Computed values

According to r2SCAN meta-GGA, Cu1 Gd3 S7 Si1 (space group No. 173) (at 600 K) has a κL along a of 1.1 W/m-K, a phonon thermal conductivity along b of 1.1 W/m-K and a LTC along the c-axis of 1.4 W/m-K.
At the r²SCAN with HSE06 band edges level, Si replacing Ga in Bi1 Ca2 Ga1 O6 (space group No. 14) (in equilibrium with the phases into which the crystal would decompose) (remark: further charges may be stable) shows an E_form (EF at midgap) of 1.16 eV.
According to DFT-LDA, ordered Sn0.5Si0.5 (space group No. 4) has a density of electronic states g(E) within roughly 0.4 eV on either side of the Fermi level of 0.289 states/eV per atom.
At the r²SCAN shifted to the HSE06 gap level, F5 Ga1 Sr1 (space group No. 87) shows a threshold energy for direct absorption of 1 per micrometer of 8.64 eV, a calculated absorption edge offset above Eg of 0.33 eV, a threshold energy for direct absorption of 10 per micrometer of 9.37 eV, a direct-transition absorption coefficient α(589 nm) of 0.00 per μm and a η_max of an ideal 0.5 μm thick solar cell (direct transitions only) of 0.0 %.
At the r2SCAN meta-GGA level, Cu1 Ni8 Pd6 (space group No. 2) shows a principal EFG component Vzz at the Cu site of -1.05 ×10²¹ V/m², an electric field gradient asymmetry η at the copper nucleus of 0.48, a Cu NQCC (absolute value) of 5.61 MHz and a highest nuclear quadrupole resonance frequency of copper of 2.91 MHz.
At the r2SCAN meta-GGA level, La2CoNiSi4 (space group Amm2) shows an elastic stiffness C44 of 81.6 GPa, an elastic stiffness C55 of 85.7 GPa and an elastic stiffness C66 of 57.3 GPa.
According to r²SCAN+rVV10, Cd3 Ge2 K2 S8 (space group No. 5) has a valence-band separation Ev1 − Ev2 of 0.16 eV.
At the r2SCAN meta-GGA level, As1 Ga1 O4 (space group No. 109) (at 600 K) shows a phonon thermal conductivity of 6.9 W/m-K, a κL (isotopically pure) of 6.9 W/m-K, a κ_lat (grain size 100 nm) of 5.4 W/m-K, a lattice thermal diffusivity of 1.8 mm²/s, a constant-volume volumetric heat capacity ρc_v of 3.91 MJ/(m³ K) and a specific-heat-weighted anharmonic phonon linewidth in percent of frequency of 3.6.
At the r2SCAN meta-GGA level, LuSc5Se4P4 (space group P-1) shows a density of electronic states g(E) within roughly 0.4 eV on either side of the Fermi level of 0.409 states/eV per atom.
At the SCAN+rVV10 level, Mg1 Pb2 S5 Sn2 (space group No. 166) (remark: doubtful: it includes the strain energy of another functional's geometry) shows a ΔEf of -0.71 eV atom⁻¹.
At the r2SCAN meta-GGA level, As3 La4 (space group No. 220) shows a magnetic moment per atom of 0.00 Bohr magnetons per atom.
At the r²SCAN with HSE06 band edges level, Nb replacing Sn in Ba1 F6 Sn1 (space group No. 148) shows a (0/-) acceptor level above the valence band of 7.02 eV.